First-principles data

According to r2SCAN, LaCu₃O₆ (space group P31m, no. 157) has a density of 5.93 g/cm³, an energy above competing phases of 38 meV/atom and a cohesive energy of 4.68 eV/atom.
At the r2SCAN level, PdCu2Al4 (space group I4/mmm) shows a permittivity at 633 nm (ε1) of 0.05 and a permittivity at 633 nm (ε2) of 28.
According to r2SCAN, FeRh₂Ir₂ (space group Immm, no. 71) has a resistivity times mean free path along worst axis of 12.8 ×10⁻¹⁶ Ω m².
At the r2SCAN level, Sc₂Co₃Zn (space group P6₃/mmc, no. 194) shows a nearest neighbours (Co–Co) of 2.39 Å, a nearest neighbours (Co–Zn) of 2.53 Å and a nearest neighbours (Sc–Co) of 2.87 Å.
According to r2SCAN+SOC, conduction electrons in double perovskite Sr₂YTaO₆ has a highest power factor over relaxation time (300 K) of 16 ×10¹⁰ W/(m K² s), a highest power factor over relaxation time (600 K) of 43 ×10¹⁰ W/(m K² s) and a highest power factor over relaxation time (900 K) of 66 ×10¹⁰ W/(m K² s).
According to PBEsol, the LuRh₂Pb (210) surface (space group Fm3̄m, no. 225) has a work function of 3.73 eV.
At the r2SCAN level, Pd₂Au₈Zn (space group C2/m, no. 12) shows a unscreened plasma energy of free electrons of 7.04 eV, a least unscreened plasma energy over polarisations of 6.81 eV, a plasmonic quality −ε1/ε2 at 633 nm of 0.67, a sunlight absorbed by an opaque piece of 29 %, a daylight through a 10 nm film of 33 % and a width of hyperbolic range of 0.00 eV.
At the r2SCAN level, Chevrel-phase NaMo₆Se₈ shows a plasma frequency of 1.35 eV, a rms Fermi velocity of 1.56 ×10⁵ m/s, a resistivity times mean free path of 48.5 ×10⁻¹⁶ Ω m², a lowest plasma frequency of 1.08 eV, a highest plasma frequency of 1.46 eV and a resistivity times mean free path along best axis of 41.6 ×10⁻¹⁶ Ω m².
At the r2SCAN+U+rVV10 level, NaGdTi₁₆Ge₁₄O₄₈ (space group R3, no. 146) (remark: the magnetic order is undecided) shows a largest atomic moment of 6.85 μB, a magnetisation of 0.08 T and a lead of parallel spins over the best other order of 0.0 meV per magnetic atom.
According to r2SCAN, Th₂Cu (space group I4/mcm, no. 140) has a unscreened plasma energy of free electrons of 4.24 eV, a least unscreened plasma energy over polarisations of 3.82 eV, a lowest plasmon of 13.39 eV, a plasmonic quality −ε1/ε2 at 633 nm of 0.75, a sunlight absorbed by an opaque piece of 24 % and a daylight through a 10 nm film of 13 %.
According to PBEsol+SOC, ThGeSe (space group I4/mmm) has a plasma energy of 4.0 eV, a root mean square Fermi speed of 0.78 ×10⁶ m/s, a states of both spins at Fermi level of 0.24 per eV per atom, an electron phonon coupling lambda of 0.47, a transport electron phonon coupling of 0.64 and a phonon energy below which half of the transport coupling lies of 8.7 meV.
At the r2SCAN level, the Lu₆Te₂S (101̄) surface (space group P2₁/c, no. 14) shows a surface energy of 1.05 J/m².